Simulation summary

HoClF2 (Pnma) / r2SCAN+rVV10 / conventional cell volume (Z = 4): 229.9 Å³
Ga2PAs (F-43m) / GFN1-xTB (tight binding) / unit-cell volume: 1483 Å³ / number of formula units Z: 16